Simulation summary

DFT (r2SCAN) gives the neutral Se self-interstitial in LiHSe (space group Cc) (72-atom simulation cell) a calculated largest E_g near the Fermi energy of 2.793 eV and a calculated ε(lowest unoccupied) − ε(highest occupied) of 2.793 eV.
r2SCAN+rVV10 gives KLi₂I₃ (space group P4̄m2) an E above hull of 20 meV per atom, a cohesive energy of 2.88 eV atom⁻¹, a density of 3.53 g/cm^3 and a formation enthalpy with spin-orbit coupling of -1.441 eV atom⁻¹.
DFT (r2SCAN) gives Ti₅Pd₅Cu₂ (space group C2/m) a spectral reflectance R(λ) at 450 nm of 51 %, a spectral reflectance R(λ) at 550 nm of 52 %, a spectral reflectance R(λ) at 633 nm of 54 % and a spectral reflectance R(λ) at 650 nm of 54 %.
r2SCAN + spin-orbit coupling gives electrons in Sr3In(BO3)3 (space group R-3) a Seebeck coefficient S at T = 900 K and doping concentration 1e+18 cm⁻³ of -572 uV/K, a Seebeck coefficient S at T = 900 K and doping concentration 1e+19 cm⁻³ of -375 uV/K, a Seebeck coefficient S at T = 900 K and doping concentration 1e+20 cm⁻³ of -187 uV/K and a Seebeck coefficient S at T = 900 K and doping concentration 1e+21 cm⁻³ of -40 uV/K.
DFT (r2SCAN) predicts that Zr₃O (101̄0) (space group P6₃22) (terminated by Zr₂O over 2 Zr) has a vacuum work function of 2.99 eV.
r2SCAN+U predicts that AgCu₄(AsO₄)₃ (space group C2/c) has an electric field gradient (EFG) V_zz at silver nuclei of -4.75 ×10²¹ V/m² and an electric field gradient asymmetry η at the silver nucleus of 0.60.
DFT (r2SCAN) gives iridium-193 Mössbauer spectra of Sr₃Ir₄Zn₂ (space group C2/m) an average isomer shift relative to Ir metal of 1.42 mm/s.
optB88-vdW gives TaNbCo₄Al₆ (space group I4/mmm) (+0.5% equibiaxial strain in (100)) an electronic DOS in a window of about ±0.4 eV centered on the Fermi energy of 0.525 states/eV per atom.
DFT (r2SCAN) gives SrRh₂GaSn (space group P4/nmm) a Ga quadrupolar coupling magnitude of 17.0 MHz, a highest ν_NQR(Ga) of 8.50 MHz, an electric field gradient (EFG) V_zz at tin nuclei of -5.33 ×10²¹ V/m² and an electric field gradient asymmetry η at the tin nucleus of 0.00.
DFT (PBEsol) predicts that Pd2Ga3 (space group P-3m1) has an elastic modulus C33 of 223.1 GPa, an elastic modulus C44 of 36.98 GPa, a Poisson's ratio (Hill) of 0.345, an aggregate compressional wave velocity V_P of 4.525 km/s, an aggregate shear-wave velocity V_S of 2.203 km/s and a θ_D from elastic constants of 292.0 K.
DFT (PBEsol) gives a Nb dopant on a Ta site in TaMoSi₂C₄ (space group P3m1) (site fraction 1/4) an electronic DOS in a window of about ±0.4 eV centered on the Fermi energy of 0.367 states/eV per atom.
hybrid DFT (HSE06) predicts that ordered In₀.₂Al₀.₈P (space group R3m) (at p = 4.5 GPa) has a mean atomic volume of 20.5 Å3/atom.
DFT (r2SCAN) gives Mg₂Ag₃Sn₂ (space group Immm) an ε_2 at 0.5 eV excluding the intraband (Drude) term of 66, an ε_2 at 0.75 eV excluding the intraband (Drude) term of 42, an ε_2 at 1 eV excluding the intraband (Drude) term of 30, an ε_2 at 1.25 eV excluding the intraband (Drude) term of 28, an ε_2 at 1.5 eV excluding the intraband (Drude) term of 18 and an ε_2 at 2 eV excluding the intraband (Drude) term of 13.
r2SCAN shifted to the HSE06 gap predicts that CsRb(ClO₃)₂ (space group C2/c) has a direct-transition absorption onset at α = 1 × 10⁴ cm⁻¹ of 7.27 eV, a calculated onset–gap separation (E_onset − E_gap) of 0.01 eV, a direct-transition absorption onset at α = 10 × 10⁴ cm⁻¹ of 7.33 eV, an α_dir(589 nm) of 0.00 per μm and an ideal solar cell efficiency for a 0.5 μm thick absorber with direct absorption only of 0.0 %.
DFT (r2SCAN) predicts that Heusler Pd₂HfSn has a spectral reflectance R(λ) at 450 nm of 37 %, a spectral reflectance R(λ) at 550 nm of 50 %, a spectral reflectance R(λ) at 633 nm of 53 % and a spectral reflectance R(λ) at 650 nm of 53 %.
r2SCAN+U+rVV10 shifted to the HSE06 gap predicts that CsTi(C2O4)2·5H2O (space group P21/m) has a direct-transition absorption onset at α = 1 × 10⁴ cm⁻¹ of 3.05 eV, a calculated onset–gap separation (E_onset − E_gap) of 0.01 eV, an α_dir(589 nm) of 0.00 per μm and an ideal solar cell efficiency for a 0.5 μm thick absorber with direct absorption only of 3.6 %.
DFT (r2SCAN) predicts that LaRu2PN (space group Cmcm) has a C11 of 249 GPa, a C12 of 164 GPa, a C13 of 151 GPa, a C22 of 358 GPa, a C23 of 139 GPa and a C33 of 303 GPa.
DFT (r2SCAN) predicts that NbIrPd (space group Cmcm) has a Pd quadrupolar coupling magnitude of 60.8 MHz and a highest ν_NQR(Pd) of 18.2 MHz.
DFT (r2SCAN) predicts that Ni₄ZnIn (space group C2/m) has an average QTAIM atomic volume of Ni of 12.0 Å3, an average QTAIM atomic volume of Zn of 11.3 Å3 and an average QTAIM atomic volume of In of 14.7 Å3.
DFT (r2SCAN) predicts that B35 FeGe (101̄0) (terminated by half a plane of FeGe over Ge) has an average surface stress (f_xx + f_yy)/2 (positive in tension) of 1.3 N/m.
r2SCAN+rVV10 predicts that amorphous Ge16As11Se73 (remark: a learned potential made the glass; its conductivities tend to be high) has a minimum thermal conductivity κ_min at room temperature from the Cahill model of 0.25 W/(m K), a high-T Cahill-Watson-Pohl minimum thermal conductivity of 0.25 W/(m K), a longitudinal acoustic (LA) sound velocity v_LA of 2.11 km/s and a S-wave velocity of 1.14 km/s.
DFT (r2SCAN) predicts that Zr2TaAl (space group Pmmm) has a mean imaginary dielectric constant ε₂ due to interband transitions at wavelengths of 800 to 2500 nm of 31.
DFT (r2SCAN) predicts that rocksalt ScO has a real part of the relative permittivity at 633 nm of -12 and an imaginary relative permittivity (2nk) at 633 nm of 1.9.
DFT (r2SCAN) gives LaRhIr (space group Imma) a CIE 1976 lightness of 82, a color coordinate a* of 3, a colour coordinate b* of 9 and a C* value in CIELAB color space of 9.
DFT (LDA) predicts that Cd₂SnSiAs₄ (space group I4̄) has an aggregate shear-wave velocity V_S of 2.288 km/s and a θ_D from elastic constants of 260.6 K.
DFT (r2SCAN) predicts that B₃GaAs₄ (space group P3m1) (in the B₃GaP₄ lattice) has an average nearest-neighbor distance of 2.028 Å and a mean radius of the first coordination shell around the arsenic site of 2.019 Å.
DFT (r2SCAN) gives antiperovskite Ca₃AuN (100) (terminated by CaAu over Ca₂N) a vacuum work function of 2.87 eV.
hybrid DFT (HSE06) predicts that CsCrVCl6 (space group P312) has a calculated lowest direct bandgap of 2.02 eV.
hybrid DFT (HSE06) predicts that Ti₂Rh₂CoCuAl₂ (space group P4̄m2) has a calculated bandgap energy of 0.00 eV.
DFT (r2SCAN) predicts that LaY₃V₄O₁₆ (space group C222) has a m_e* along a of 1.1 mₑ, a m_e* along b of 1.4 mₑ and an electron effective mass along the c axis of 1.4 mₑ.
r2SCAN + spin-orbit coupling gives Fe₂GaSi (space group Pm3̄m) a Fe orbital moment for magnetization along the a axis of 0.009 μ_B.
r2SCAN with HSE06 band edges predicts that a vacancy on the S sublattice in BaCa₂ZnS₄ (space group Cmcm) (4a site (0, 0, 0), most favorable growth conditions for the defect) (remark: further charges may be stable; The perfect crystal gains by a distortion that a defect or a carrier set off in another calculation, so it is probably unstable at 0 K, and these numbers are for the undistorted form) has an energy of formation for net charge +2 with the electron chemical potential at the VBM of -2.06 eV and an energy of formation for net charge +1 with the electron chemical potential at the VBM of 0.12 eV.